DFT (r2SCAN) run on Co1 Ni6 Zr2 (space group C2/m) (remark: the magnetic order is undecided) finished: net moment = 2.27 μB/formula unit
DFT (r2SCAN) run on As1 Ba1 F1 Zn1 (space group P4/nmm) finished: total magnetic moment = 0.00 μB/formula unit